First-principles data

InGaPSb [P2221] | PET-OMAD-S (machine-learned potential) | lowest optical phonon at the zone centre (negative if imaginary): 46.08 cm⁻¹ | mean linear thermal expansion coefficient at 300 K: 5.272 10⁻⁶/K | mean Grüneisen parameter at 300 K: 0.611 | heat capacity at constant pressure at 300 K: 93.56 J/(mol K) | entropy at 298.15 K: 146.08 J/(mol K)